Computed values

δ-CsPbI3 in Pnma, on the r2SCAN+rVV10 structure by LC-ωPBE => theoretical bandgap energy 7.57 eV
CoFe2 in I4/mmm, No. 139 by HSE06 => softest optical mode frequency at q = 0 (negative if unstable) 251.0 1/cm
NbRh in P2/m, at 12 GPa by PET-OMat-S (machine-learned potential) => softest optical mode frequency at q = 0 (negative if unstable) 93.15 1/cm
Al7Cu2LaY2 in R-3m, No. 166, (10-11) facet, terminated by a half layer of La, with Al beneath by r2SCAN => vacuum work function 3.11 eV
ORhSbY in P4/nmm, No. 129 by r2SCAN => DOS at E_F with SOC 0.43 per eV per atom
ThIr3B2 in P6/mmm by r2SCAN (remark: the magnetic order is undecided) => maximum local magnetic moment 0.10 Bohr magnetons, saturation magnetization 0.00 T, absolute spin polarisation at the Fermi level 0.00 %, energy change from FM to the most stable non-FM ordering -3 meV per magnetic atom
CuSbS3 in R-3, holes by HSE06 with spin–orbit coupling => S at carrier concentration 1e+18 cm⁻³ and T = 600 K 713 μV K⁻¹, S at carrier concentration 1e+19 cm⁻³ and T = 600 K 515 μV K⁻¹, S at carrier concentration 1e+20 cm⁻³ and T = 600 K 318 μV K⁻¹, S at carrier concentration 1e+21 cm⁻³ and T = 600 K 125 μV K⁻¹
FeLi8O6 in P-1, No. 2 by r²SCAN+U => electron effective mass for density of states calculations 5.6 m₀, effective density of states in the conduction band at 300 K 3.3e+20 per cm³, CB1–CB2 separation within the CBM spin channel 1.35 eV, m_h 19 m₀, effective hole mass for density of states calculations 16 m₀, effective density of states at the valence band edge at 300 K 1.7e+21 per cm³
MnNb4O12 in P1, No. 1 by r²SCAN+U => bulk modulus B 90 GPa
hcp copper, +1.5% biaxial strain in the (0001) plane by r2SCAN => N(E) within ~0.2 eV of E_F 0.309 states/eV per atom, mean Fermi velocity ⟨v_F⟩ 10.06 10⁵ m/s, energy difference ΔE with respect to the unstrained lattice 4.457 meV atom⁻¹, mean in-plane stress (negative in compression) 4.448 GPa
CaWO4 in I41/a, interstitial H by HSE06 => E(+/0) - E_VBM 4.17 eV, E_CBM - E(+/0) 1.52 eV, E(0/-) - E_VBM 4.38 eV, E_CBM - E(0/-) 1.31 eV
AgCd2GaTe4 in I-42m, No. 121 by HSE06 with spin–orbit coupling => undoped Seebeck coefficient at 600 K in the density-of-states scattering model -989 μV K⁻¹, undoped Seebeck coefficient at 900 K in the density-of-states scattering model -660 μV K⁻¹
P6_3/mmc CrSb(10-10)/I4_1/a SrZnF4(101) by r²SCAN+rVV10 => shortest interatomic distance across the interface 1.94 angstrom, interfacial dipole shift -0.10 eV
Ba2Au4ZnSn3 in P-4m2 by r2SCAN => DOS at E_F 0.41 per eV per atom
CoIr3Sb4Te4 in R3, No. 146, -2.4% biaxial strain in the (0001) plane by PET-OMat-S (machine-learned potential) => softest optical mode frequency at q = 0 (negative if unstable) 81.37 1/cm
FrSbTe3Zn in Cmcm, No. 63 by r²SCAN+rVV10 => DOS at E_F with SOC 0.03 per eV per atom